First-principles data

1. As2Na2Pd (#63): DFT-r2SCAN cell volume V (Z = 4) 453.6 Å³
2. Cu6NBr3 (Fm-3m): PBE+D4 cell volume V 674.3 Å³, number of formula units Z 4